DFT results

Compound & Space group & System & Functional & Holes' deformation potential [eV] \\
\hline
rhombohedral TlBiTe$_{2}$ (thallium bismuth telluride) & R3m, rhombohedral & temperature: 300, bands: hse06, carriers: holes, doping: 19 & strained cells' levels (r2SCAN, without spin-orbit coupling) & 5.2 \\
Au2InGaTe4 & Pccm & - & strained cells' levels (r2SCAN, without spin-orbit coupling) & 2.1 \\
antiperovskite Sr3SbN & Pm-3m & - & strained cells' levels (r2SCAN, without spin-orbit coupling) & 2.8 \\